Computed values

monoclinic PtGeSe₄ (C2/m), electrons | HSE06+SOC | Seebeck coefficient at 300 K (doping 1e+18 per cm³) -545 μV/K | Seebeck coefficient at 300 K (doping 1e+19 per cm³) -349 μV/K | Seebeck coefficient at 300 K (doping 1e+20 per cm³) -173 μV/K | Seebeck coefficient at 300 K (doping 1e+21 per cm³) -80 μV/K
C14 HfAl₂, holes | HSE06+SOC | Seebeck coefficient at 300 K (doping 1e+18 per cm³) -9 μV/K | Seebeck coefficient at 300 K (doping 1e+19 per cm³) -9 μV/K | Seebeck coefficient at 300 K (doping 1e+21 per cm³) 38 μV/K
tetragonal CuIn₅Se₄S₄ (P4̄2m), holes | HSE06+SOC | Seebeck coefficient at 300 K (doping 1e+18 per cm³) 644 μV/K | Seebeck coefficient at 300 K (doping 1e+19 per cm³) 448 μV/K | Seebeck coefficient at 300 K (doping 1e+20 per cm³) 264 μV/K | Seebeck coefficient at 300 K (doping 1e+21 per cm³) 122 μV/K
Bi2Cu2O2TeS (P4mm), electrons | r2SCAN+SOC (remark: The undoped crystal's own electrons and holes change the coefficient by 10 μV/K or more up to 10¹⁹ per cm³ at 300 K, up to 10²⁰ at 600 K and up to 10²⁰ at 900 K, and the second set's often at heavier doping and lower temperature too. Those values, of which some even have their sign reversed, hang on the gap, and on giving electrons and holes the same relaxation time. r2SCAN usually makes a gap too narrow. HSE06 gives these bands a gap of 0.27 eV) | Seebeck coefficient at 300 K (doping 1e+18 per cm³) 27 μV/K | Seebeck coefficient at 300 K (doping 1e+19 per cm³) -56 μV/K | Seebeck coefficient at 300 K (doping 1e+20 per cm³) -77 μV/K | Seebeck coefficient at 300 K (doping 1e+21 per cm³) -38 μV/K
orthorhombic BaAl₂Si₃O₄N₄ (Cmc2₁), holes | HSE06+SOC | Seebeck coefficient at 300 K (doping 1e+18 per cm³) 676 μV/K | Seebeck coefficient at 300 K (doping 1e+19 per cm³) 478 μV/K | Seebeck coefficient at 300 K (doping 1e+20 per cm³) 280 μV/K | Seebeck coefficient at 300 K (doping 1e+21 per cm³) 94 μV/K
LiAgV2O4F4 (P2/c), holes | r2SCAN+SOC (remark: The holes are so heavy that they may hop rather than move in bands, which the calculation assumes) | Seebeck coefficient at 300 K (doping 1e+18 per cm³) 804 μV/K | Seebeck coefficient at 300 K (doping 1e+19 per cm³) 606 μV/K | Seebeck coefficient at 300 K (doping 1e+20 per cm³) 407 μV/K | Seebeck coefficient at 300 K (doping 1e+21 per cm³) 208 μV/K
monoclinic Rb₂U₂O₇ (P2₁/c), holes | HSE06+SOC | Seebeck coefficient at 300 K (doping 1e+18 per cm³) 657 μV/K | Seebeck coefficient at 300 K (doping 1e+19 per cm³) 459 μV/K | Seebeck coefficient at 300 K (doping 1e+20 per cm³) 265 μV/K | Seebeck coefficient at 300 K (doping 1e+21 per cm³) 96 μV/K
tetragonal BiAl₂S₄ (P4/nnc), electrons | r2SCAN+SOC | Seebeck coefficient at 300 K (doping 1e+18 per cm³) -639 μV/K | Seebeck coefficient at 300 K (doping 1e+19 per cm³) -441 μV/K | Seebeck coefficient at 300 K (doping 1e+20 per cm³) -241 μV/K | Seebeck coefficient at 300 K (doping 1e+21 per cm³) -48 μV/K
trigonal PbB₂O₃F₂ (P31m), holes | HSE06+SOC | Seebeck coefficient at 300 K (doping 1e+18 per cm³) 678 μV/K | Seebeck coefficient at 300 K (doping 1e+19 per cm³) 480 μV/K | Seebeck coefficient at 300 K (doping 1e+20 per cm³) 288 μV/K | Seebeck coefficient at 300 K (doping 1e+21 per cm³) 134 μV/K
InSe2 (C2/m), electrons | HSE06+SOC | Seebeck coefficient at 300 K (doping 1e+18 per cm³) -292 μV/K | Seebeck coefficient at 300 K (doping 1e+19 per cm³) -120 μV/K | Seebeck coefficient at 300 K (doping 1e+20 per cm³) -55 μV/K | Seebeck coefficient at 300 K (doping 1e+21 per cm³) -40 μV/K
monoclinic MgSnAsP (Cc), electrons | HSE06+SOC | Seebeck coefficient at 300 K (doping 1e+18 per cm³) -239 μV/K | Seebeck coefficient at 300 K (doping 1e+19 per cm³) -85 μV/K | Seebeck coefficient at 300 K (doping 1e+20 per cm³) -55 μV/K
AgZn2F5 (Cmcm), electrons | HSE06+SOC | Seebeck coefficient at 300 K (doping 1e+18 per cm³) -398 μV/K | Seebeck coefficient at 300 K (doping 1e+19 per cm³) -208 μV/K | Seebeck coefficient at 300 K (doping 1e+20 per cm³) -65 μV/K
monoclinic CuP₂ (P2₁/c), holes | r2SCAN+SOC (remark: The undoped crystal's own electrons and holes change the coefficient by 10 μV/K or more up to 10¹⁸ per cm³ at 900 K, and the second set's often at heavier doping and lower temperature too. Those values hang on the gap, and on giving electrons and holes the same relaxation time. r2SCAN usually makes a gap too narrow. HSE06 gives these bands a gap of 1.52 eV) | Seebeck coefficient at 300 K (doping 1e+18 per cm³) 592 μV/K | Seebeck coefficient at 300 K (doping 1e+19 per cm³) 395 μV/K | Seebeck coefficient at 300 K (doping 1e+20 per cm³) 208 μV/K | Seebeck coefficient at 300 K (doping 1e+21 per cm³) 73 μV/K
rhombohedral Nb₂O₃ (R3̄), holes | r2SCAN+SOC (remark: The undoped crystal's own electrons and holes change the coefficient by 10 μV/K or more up to 10¹⁸ per cm³ at 300 K, up to 10²⁰ at 600 K and up to 10²⁰ at 900 K, and the second set's often at heavier doping and lower temperature too. Those values hang on the gap, and on giving electrons and holes the same relaxation time. r2SCAN usually makes a gap too narrow. HSE06 gives these bands a gap of 0.49 eV) | Seebeck coefficient at 300 K (doping 1e+18 per cm³) 323 μV/K | Seebeck coefficient at 300 K (doping 1e+19 per cm³) 298 μV/K | Seebeck coefficient at 300 K (doping 1e+20 per cm³) 126 μV/K | Seebeck coefficient at 300 K (doping 1e+21 per cm³) 29 μV/K
monoclinic NH₄Ga(NH₃)F₄ (C2/m), holes | HSE06+SOC | Seebeck coefficient at 300 K (doping 1e+18 per cm³) 756 μV/K | Seebeck coefficient at 300 K (doping 1e+19 per cm³) 558 μV/K | Seebeck coefficient at 300 K (doping 1e+20 per cm³) 359 μV/K | Seebeck coefficient at 300 K (doping 1e+21 per cm³) 156 μV/K
In2O3 (Pbcn), holes | HSE06+SOC | Seebeck coefficient at 300 K (doping 1e+18 per cm³) 811 μV/K | Seebeck coefficient at 300 K (doping 1e+19 per cm³) 613 μV/K | Seebeck coefficient at 300 K (doping 1e+20 per cm³) 416 μV/K | Seebeck coefficient at 300 K (doping 1e+21 per cm³) 230 μV/K
CuPt-ordered GaAlAs₂, electrons | r2SCAN+SOC | Seebeck coefficient at 300 K (doping 1e+18 per cm³) -201 μV/K | Seebeck coefficient at 300 K (doping 1e+19 per cm³) -69 μV/K | Seebeck coefficient at 300 K (doping 1e+20 per cm³) -73 μV/K
orthorhombic TiGeO₄ (Cmmm), holes | HSE06+SOC | Seebeck coefficient at 300 K (doping 1e+18 per cm³) 559 μV/K | Seebeck coefficient at 300 K (doping 1e+19 per cm³) 362 μV/K | Seebeck coefficient at 300 K (doping 1e+20 per cm³) 176 μV/K | Seebeck coefficient at 300 K (doping 1e+21 per cm³) 51 μV/K
monoclinic Zr₂O(AsO₄)₂ (C2/m), holes | HSE06+SOC | Seebeck coefficient at 300 K (doping 1e+18 per cm³) 702 μV/K | Seebeck coefficient at 300 K (doping 1e+19 per cm³) 504 μV/K | Seebeck coefficient at 300 K (doping 1e+20 per cm³) 306 μV/K | Seebeck coefficient at 300 K (doping 1e+21 per cm³) 117 μV/K
rhombohedral Sr₄HfO₆ (R3̄c), electrons | r2SCAN+SOC | Seebeck coefficient at 300 K (doping 1e+18 per cm³) -700 μV/K | Seebeck coefficient at 300 K (doping 1e+19 per cm³) -502 μV/K | Seebeck coefficient at 300 K (doping 1e+20 per cm³) -303 μV/K | Seebeck coefficient at 300 K (doping 1e+21 per cm³) -110 μV/K
orthorhombic SrAl₂S₄ (Cccm), holes | HSE06+SOC | Seebeck coefficient at 300 K (doping 1e+18 per cm³) 639 μV/K | Seebeck coefficient at 300 K (doping 1e+19 per cm³) 441 μV/K | Seebeck coefficient at 300 K (doping 1e+20 per cm³) 248 μV/K | Seebeck coefficient at 300 K (doping 1e+21 per cm³) 81 μV/K
tetragonal HgZnTe₂ (P4̄m2), electrons | HSE06+SOC | Seebeck coefficient at 300 K (doping 1e+18 per cm³) -155 μV/K | Seebeck coefficient at 300 K (doping 1e+19 per cm³) -48 μV/K
monoclinic CaMgSi₂O₆ (C2/c), holes | r2SCAN+SOC (remark: The holes are so heavy that they may hop rather than move in bands, which the calculation assumes) | Seebeck coefficient at 300 K (doping 1e+18 per cm³) 768 μV/K | Seebeck coefficient at 300 K (doping 1e+19 per cm³) 570 μV/K | Seebeck coefficient at 300 K (doping 1e+20 per cm³) 372 μV/K | Seebeck coefficient at 300 K (doping 1e+21 per cm³) 182 μV/K
Ag2HgSiSe3S (Cm), electrons | r2SCAN+SOC (remark: The undoped crystal's own electrons and holes change the coefficient by 10 μV/K or more up to 10¹⁸ per cm³ at 900 K, and the second set's often at heavier doping and lower temperature too. Those values hang on the gap, and on giving electrons and holes the same relaxation time. r2SCAN usually makes a gap too narrow. HSE06 gives these bands a gap of 1.21 eV) | Seebeck coefficient at 300 K (doping 1e+18 per cm³) -282 μV/K | Seebeck coefficient at 300 K (doping 1e+19 per cm³) -114 μV/K | Seebeck coefficient at 300 K (doping 1e+20 per cm³) -37 μV/K
hexagonal LaRh₃Si₂ (P6/mmm), holes | r2SCAN+SOC (remark: The undoped crystal's own electrons and holes change the coefficient by 10 μV/K or more up to 10²¹ per cm³ at 300 K, up to 10²¹ at 600 K and up to 10²¹ at 900 K, and the second set's often at heavier doping and lower temperature too. Those values, of which some even have their sign reversed, hang on the overlap, and on giving electrons and holes the same relaxation time) | Seebeck coefficient at 300 K (doping 1e+18 per cm³) 1 μV/K | Seebeck coefficient at 300 K (doping 1e+19 per cm³) 1 μV/K | Seebeck coefficient at 300 K (doping 1e+20 per cm³) 2 μV/K | Seebeck coefficient at 300 K (doping 1e+21 per cm³) 3 μV/K
ScAsS3 (Pnma), holes | r2SCAN+SOC (remark: The undoped crystal's own electrons and holes change the coefficient by 10 μV/K or more up to 10¹⁸ per cm³ at 900 K, and the second set's often at heavier doping and lower temperature too. Those values hang on the gap, and on giving electrons and holes the same relaxation time. r2SCAN usually makes a gap too narrow. HSE06 gives these bands a gap of 1.58 eV) | Seebeck coefficient at 300 K (doping 1e+18 per cm³) 573 μV/K | Seebeck coefficient at 300 K (doping 1e+19 per cm³) 376 μV/K | Seebeck coefficient at 300 K (doping 1e+20 per cm³) 192 μV/K | Seebeck coefficient at 300 K (doping 1e+21 per cm³) 45 μV/K
skutterudite RhSb₃, holes | r2SCAN+SOC (remark: The undoped crystal's own electrons and holes change the coefficient by 10 μV/K or more up to 10¹⁸ per cm³ at 300 K, up to 10¹⁹ at 600 K and up to 10¹⁹ at 900 K, and the second set's often at heavier doping and lower temperature too. Those values hang on the gap, and on giving electrons and holes the same relaxation time. HSE06 gives these bands a gap of 0.09 eV) | Seebeck coefficient at 300 K (doping 1e+18 per cm³) 73 μV/K | Seebeck coefficient at 300 K (doping 1e+19 per cm³) 62 μV/K | Seebeck coefficient at 300 K (doping 1e+20 per cm³) 26 μV/K
orthorhombic Tb₃WB₇ (Cmcm), holes | r2SCAN+SOC (remark: The undoped crystal's own electrons and holes change the coefficient by 10 μV/K or more up to 10²¹ per cm³ at 300 K, up to 10²¹ at 600 K and up to 10²¹ at 900 K, and the second set's often at heavier doping and lower temperature too. Those values, of which some even have their sign reversed, hang on the overlap, and on giving electrons and holes the same relaxation time. r2SCAN can close a real gap. In the DFT code and without spin-orbit coupling, HSE06 gives these bands no gap) | Seebeck coefficient at 300 K (doping 1e+18 per cm³) -14 μV/K | Seebeck coefficient at 300 K (doping 1e+19 per cm³) -13 μV/K | Seebeck coefficient at 300 K (doping 1e+20 per cm³) -5 μV/K | Seebeck coefficient at 300 K (doping 1e+21 per cm³) 54 μV/K
monoclinic K₂(HCO₃)F·H₂O (P2₁/m), electrons | r2SCAN+SOC | Seebeck coefficient at 300 K (doping 1e+18 per cm³) -429 μV/K | Seebeck coefficient at 300 K (doping 1e+19 per cm³) -236 μV/K | Seebeck coefficient at 300 K (doping 1e+20 per cm³) -81 μV/K
Ag2ZnSiTe4 (I-4), electrons | HSE06+SOC | Seebeck coefficient at 300 K (doping 1e+18 per cm³) -276 μV/K | Seebeck coefficient at 300 K (doping 1e+19 per cm³) -153 μV/K | Seebeck coefficient at 300 K (doping 1e+20 per cm³) -80 μV/K | Seebeck coefficient at 300 K (doping 1e+21 per cm³) -33 μV/K
orthorhombic Sn₄Te₃Se (Cmmm), holes | r2SCAN+SOC (remark: The undoped crystal's own electrons and holes change the coefficient by 10 μV/K or more up to 10¹⁹ per cm³ at 300 K, up to 10¹⁹ at 600 K and up to 10²⁰ at 900 K, and the second set's often at heavier doping and lower temperature too. Those values, of which some even have their sign reversed, hang on the overlap, and on giving electrons and holes the same relaxation time. r2SCAN can close a real gap. HSE06 gives these bands no gap) | Seebeck coefficient at 300 K (doping 1e+18 per cm³) -23 μV/K | Seebeck coefficient at 300 K (doping 1e+19 per cm³) 54 μV/K | Seebeck coefficient at 300 K (doping 1e+20 per cm³) 78 μV/K